Task: estimate the PBEsol+DMFT result for hexagonal Nb4Co3 (P6/mmm, no. 191).
Answer: Sommerfeld coefficient 18.942 mJ/(mol K²)

Task: estimate the r2SCAN meta-GGA result for orthorhombic La2BiInO7 (Imma, no. 74).
Answer: vibrational entropy S_vib at T = 50 K 20 J/(mol K), vibrational entropy S_vib at T = 100 K 69 J/(mol K), vibrational entropy S_vib at T = 200 K 173 J/(mol K), vibrational entropy S_vib at T = 298 K 256 J/(mol K), vibrational entropy S_vib at T = 600 K 428 J/(mol K) and vibrational entropy S_vib at T = 1000 K 563 J/(mol K)

Task: estimate the r2SCAN meta-GGA result for CsCl-type LaIn (Pm-3m).
Answer: E_above_hull 19 meV/atom, E_coh 3.81 eV/atom, D(E_F) 0.42 per eV per atom, γ_band 2.00 mJ/(mol K²) and ρ 6.80 g/cc

Task: estimate the r2SCAN+U+rVV10 result for trigonal KPbMn2Br8 (P-3, no. 147).
Answer: E_above_hull 123 meV/atom, D(E_F) 0.15 per eV per atom, γ_band 4.2 mJ/(mol K²), ρ 4.20 g/cc and heat of formation with spin-orbit effects included -1.093 eV/atom

Q: What does r2SCAN meta-GGA give for orthorhombic Ti5VRu6 (Immm, no. 71)?
A: The E_above_hull is 8 meV/atom, the E_coh is 6.23 eV/atom, the D(E_F) is 0.32 per eV per atom, the γ_band is 9.1 mJ/(mol K²) and the ρ is 8.73 g/cc.

Task: estimate the a learned potential, harmonic, on a structure that the potential relaxed and DFT didn't result for hexagonal ZnTi3N2 (P63/mmc, no. 194) (element: Zn, at: M).
Answer: edge ratio ν_high/ν_low of the lowest-lying vibrational band gap predicted by an ML potential (1 for a gapless spectrum) 1.36, E_ZP (ML potential) 63.9 meV/atom, harmonic lattice entropy at 298 K from ML force field phonons 117.0 J/(mol K), MLIP minimum phonon frequency at M (imaginary modes shown as negative) 91 cm⁻¹, centroid of the Zn partial VDOS from a machine-learned force field (MLFF) 126 cm⁻¹ and √⟨u²⟩ per Cartesian direction for Zn at T = 298 K (machine-learned force field) 0.098 Å

Q: What does r2SCAN meta-GGA give for trigonal NiCu2Zn3 (P-3m1, no. 164)?
A: The E_above_hull is 9 meV/atom, the E_coh is 2.96 eV/atom, the D(E_F) is 0.33 per eV per atom, the γ_band is 4.74 mJ/(mol K²) and the ρ is 8.71 g/cc.

Q: What does PBEsol+DMFT give for infinite-layer NdNiO2?
A: The Sommerfeld coefficient is 22.072 mJ/(mol K²).

Q: What does r2SCAN meta-GGA give for tetragonal YPt3Si (I4mm, no. 107)?
A: The E_above_hull is 0.0 meV/atom, the E_coh is 6.33 eV/atom, the D(E_F) is 0.44 per eV per atom, the γ_band is 5.15 mJ/(mol K²), the ρ is 13.26 g/cc and the heat of formation with spin-orbit effects included is -1.140 eV/atom.

Task: estimate the DFT (PBEsol) result for tetragonal Zr2N (P42/mnm, no. 136).
Answer: lowest ω_opt(Γ) (< 0 if imaginary) 52.15 cm⁻¹, isotropically averaged linear thermal expansion coefficient (TEC) at 300 K 5.376 ×10⁻⁶ K⁻¹, overall Grueneisen parameter (T = 300 K) 1.357, molar heat capacity at constant pressure and 300 K 63.96 J/(mol K) and entropy at 298.15 K 69.36 J/(mol K)

Q: What does PBEsol+DMFT give for hexagonal HfMoSi (P-62m, no. 189)?
A: The Sommerfeld coefficient is 9.582 mJ/(mol K²).

Task: estimate the r2SCAN meta-GGA result for tetragonal BaAg3Si (P4/nmm, no. 129).
Answer: E_above_hull 39 meV/atom, E_coh 3.30 eV/atom, D(E_F) 0.43 per eV per atom, γ_band 5.05 mJ/(mol K²) and ρ 7.01 g/cc